Simulation summary

tantalum germanide (TaGe) [Immm, no. 71] by r²SCAN => cell volume V (8 atoms) 139.1 Å³
intermetallic Pd₃Pt₂Zn [Cmmm, no. 65] by r²SCAN => volume of the unit cell 176.9 Å³, number of formula units Z 2
thallium indium phosphide (TlIn₃P₄) [P3m1, no. 156] by SevenNet-0 (machine-learned potential) => volume of the unit cell 216.8 Å³, number of atoms in the cell 8, volume per atom 27.10 Å³
Ga₃SiCN₃ [Pm, no. 6] by r2SCAN+D3(BJ)-ATM => unit cell volume 87.67 Å³, number of formula units Z 1
Sb₂Te₂Se [P2₁/m, no. 11] by LDA => cell volume V (Z = 2) 299.1 Å³
Ga₂SiTe [P-4m2, no. 115] by r²SCAN => cell volume V (4 atoms) 103.0 Å³
Sc6Ag2Al [Immm] by r²SCAN => volume of the unit cell 795.6 Å³, number of formula units Z 4
lanthanum nickel titanium nitride (La₄NiTi₂N₇) [Immm, no. 71] by r²SCAN => unit cell volume 425.3 Å³, number of formula units Z 2
NaHg2AlS4 [I-42m] by HSE06 => unit cell volume 389.5 Å³, number of formula units Z 2
intermetallic CrNi₂Al [Pm-3m, no. 221] by MACE-MPA-0 (machine-learned potential) (remark: not the ground state) => cell volume 195.3 Å³, number of formula units Z 4
intermetallic Sr₂Rh₂Ga₃ [C2/m, no. 12] by r²SCAN => unit-cell volume (Z = 2) 298.6 Å³
Cs3RbRe2O8 [C2/m] by r²SCAN => volume of the unit cell 634.2 Å³, number of atoms in the cell 28